DFT results

r2SCAN gives Gd2H4Te in R-3m a volume of the unit cell (hexagonal axes) of 300.1 Å³ and a number of formula units Z of 3.
Stillinger-Weber (force field) gives Hg5S2Se2Te in R3m a volume of the unit cell (hexagonal axes) of 834.8 Å³ and a number of formula units Z of 3.
r²SCAN+SOC gives ordered VZn1.5Hg0.5Ga in Fmmm a volume of the unit cell (32 atoms) of 470.1 Å³.
GFN1-xTB (tight binding) predicts that PbSi4CGe4 in R3m has a volume of the unit cell (hexagonal axes, 30 atoms) of 650.6 Å³ and a volume per atom of 21.69 Å³.
r²SCAN+U+rVV10 gives CH2CoO3 in R-3 a volume of the unit cell (hexagonal axes, 126 atoms) of 1337 Å³ and a volume per atom of 10.61 Å³.
LDA gives NbW3CN3 in P3m1 a volume of the unit cell of 81.71 Å³ and a number of atoms in the cell of 8.
r2SCAN predicts that Cs2Se2O7 in P1 has a volume of the unit cell (11 atoms) of 236.3 Å³.
r²SCAN+rVV10 gives RaAg2SnTe4 in Ama2 a volume of the unit cell (32 atoms) of 1132 Å³ and a volume per atom of 35.38 Å³.
PBE+U gives Sr2Fe3O5 in P2/m a volume of the unit cell of 144.6 Å³, a number of atoms in the cell of 10 and a volume per atom of 14.46 Å³.
PBE predicts that Re2Os2P in P6_3/mmc has a volume of the unit cell of 141.2 Å³ and a number of formula units Z of 2.
HSE06 gives TaPt2Ag in I4/mmm a volume of the unit cell (8 atoms) of 126.5 Å³.
vdW-DF2 predicts that Ba6Pd5O15 in R32 has a volume of the unit cell (hexagonal axes) of 1300 Å³, a number of formula units Z of 3 and a volume per atom of 16.66 Å³.
r2SCAN gives Y2PtAuAl4 in Amm2 a volume of the unit cell (16 atoms) of 305.4 Å³.
PET-OMat-S (machine-learned potential) gives Co5Zn8 in I-43m a volume of the unit cell of 665.2 Å³ and a number of formula units Z of 4.
r2SCAN predicts that CsPb2NpO6 in R3 has a volume of the unit cell (hexagonal axes) of 610.5 Å³ and a number of atoms in the cell of 30.
MACE-MPA-0 (machine-learned potential) gives layered hexagonal AlN in P6_3/mmc a volume of the unit cell (Z = 2) of 39.53 Å³.